DFT results

Crystal  Symmetry  Method  Calculated band gap [eV]  lab value
orthorhombic S  C2221, #20  HSE06  2.61  S (Fddd): band gap 2.6 eV (300 K)